{"compound": "platinum disulphide", "space_group": "R-3m, no. 166", "system": "Cr-for-Pt substitution (Cr(Pt)), at the defect's most favorable μ limit", "method": "r²SCAN+rVV10 with HSE06 band edges", "remark": "further charges may be stable", "midgap formation energy [eV]": 0.42}
{"compound": "Pt-for-Ti substitution at the C49-TiSi2(021)//Si(110) interface", "system": "1.19×10¹⁴/cm²", "method": "HSE", "remark": "another sort of site lies lower; a nearly equal site gives another shift; an idealized interface; the same calculation in r2SCAN failed its lab check", "Schottky barrier height for electrons [eV]": 0.51, "p-type SBH [eV]": 0.64}
{"compound": "Pb1 Ra2", "space_group": "Fm-3m, no. 225", "system": "(331) surface plane", "method": "r²SCAN", "specific surface energy [J/m²]": 0.36}
{"compound": "Mg1 S3 Zn2", "space_group": "Imm2, no. 44", "system": "N-for-S substitution (N(S)), Wyckoff site 2b, x = 0, y = 0.5, z = 0.23, growth conditions minimizing the defect formation energy", "method": "r²SCAN with HSE06 band edges", "midgap formation energy [eV]": 1.56}
{"compound": "bixbyite diindium trioxide", "system": "Ti-vacancy pair (Ti(In)–V(In))", "method": "HSE", "remark": "the host may rearrange around Ti_In–v_In(+2)", "M_tot (q = +2) [μB]": 2}
{"compound": "As2 S1 Te2", "space_group": "P-1, no. 2", "method": "r²SCAN+rVV10 shifted to the HSE06 gap", "589 nm refractive index for polarization 35° off the c-axis": 3.67, "refractive index at 589 nm for light polarized at 48° to a": 4.10, "n(589 nm) at 21° from the b axis": 4.55}
{"compound": "indium orthoniobate", "space_group": "Cmmm, no. 65", "measured": "InNbO4 (wolframite, P2/c): bulk modulus = 179 GPa", "method": "r²SCAN", "elastic shear modulus [GPa]": 82.9, "modulus of elasticity [GPa]": 218, "Poisson's ratio": 0.31, "volumetric mass density [g/cm^3]": 6.09, "bulk modulus −V(∂P/∂V) [GPa]": 183, "elastic anisotropy index Aᵁ": 2.7}
{"compound": "zinc monoxide", "measured": "density = 5.68 g/cm³ (zincite, from specific gravity), cohesive energy = 3.78 eV per atom (heats of formation)", "method": "r²SCAN", "volumetric mass density [g/cm^3]": 5.72, "formation energy with respect to competing phases [meV atom⁻¹]": -971, "cohesive energy per atom [eV/atom]": 3.79}